When Pm-3m Pd3Sn(100) on Fm-3m SrO(100) is calculated with r2SCAN+rVV10 with HSE06 band edges (remark: this method failed a lab check: a barrier's change between two metals on one substrate), the electron barrier is 2.55 eV and the hole barrier is 2.22 eV.
We ran HSE06 + SOC on the interface of In0.0625Al0.625Ga0.3125N with GaN, pseudomorphic on GaN(0001) (remark: this method failed a lab check: barrier for holes) and found that its hole barrier from the first layer into the second is -0.430 eV.
When Pt8Zn2Ga intermetallic (C2/m, No. 12) is calculated with DFT-r2SCAN, the mean Bader charge (Pt) is -0.31 e, the mean Bader charge (Zn) is 0.74 e and the mean Bader charge (Ga) is 0.97 e.
We ran HSE06 + SOC on conduction-band electrons in LiUO2(AsO4)·4H2O (P4/n, No. 85) (remark: The electrons are so heavy that they may hop rather than move in bands, which the calculation assumes) and found that its Seebeck coefficient at 600 K (doping 1e+18 per cm³) is -839 μV/K, its Seebeck coefficient at 600 K (doping 1e+19 per cm³) is -641 μV/K, its Seebeck coefficient at 600 K (doping 1e+20 per cm³) is -442 μV/K and its Seebeck coefficient at 600 K (doping 1e+21 per cm³) is -244 μV/K.